First-principles data

Within r2SCAN, HfTa2C2 in R-3m is found to have a unit cell volume (hexagonal axes) of 198.9 Å³ and a number of atoms in the cell of 15.
monoclinic Ag₂ZnSiO₄ in P2/c was studied in r2SCAN, where its unit cell volume equals 214.2 Å³ and its number of formula units Z equals 2.
Within r2SCAN+U, orthorhombic Mn₆OF₁₁ in Amm2 is found to have a conventional cell volume (Z = 2) of 461.2 Å³.
Within r2SCAN, triclinic CuPdF₆ in P-1 is found to have a unit cell volume of 95.12 Å³ and a number of atoms in the cell of 8.
Within LDA, tetragonal ZrCrB in P4/nmm is found to have a cell volume (Z = 2) of 73.40 Å³ and a volume per atom of 12.23 Å³.
rhombohedral ZnSnO₃ in R32 was studied in MACE-MPA-0 (machine-learned potential), where its conventional cell volume (hexagonal axes) equals 355.3 Å³ and its number of formula units Z equals 6.
monoclinic RuO₂ in C2/m was studied in PBEsol, where its volume of the unit cell equals 197.9 Å³, its number of atoms in the cell equals 18 and its volume per atom equals 10.99 Å³.
triclinic NaCr₅Se₈ in P-1 was studied in r2SCAN, where its cell volume equals 290.4 Å³, its number of atoms in the cell equals 14 and its volume per atom equals 20.74 Å³.
Within r2SCAN, tetragonal Sr₂CoH₅ in I4mm is found to have a conventional cell volume of 204.8 Å³ and a number of atoms in the cell of 16.
orthorhombic Ag₂HgSiSe₂Te₂ in Aem2 was studied in r2SCAN, where its volume of the unit cell (32 atoms) equals 921.8 Å³ and its volume per atom equals 28.81 Å³.
rhombohedral Cs₃K₂AgSb₂ in R-3m was studied in PET-OMAD-S (machine-learned potential), where its volume of the conventional unit cell (hexagonal axes) equals 958.6 Å³ and its number of atoms in the cell equals 24.
CaC2-type BaO₂ was studied in MACE-MPA-0 (machine-learned potential), where its unit cell volume equals 104.4 Å³ and its number of formula units Z equals 2.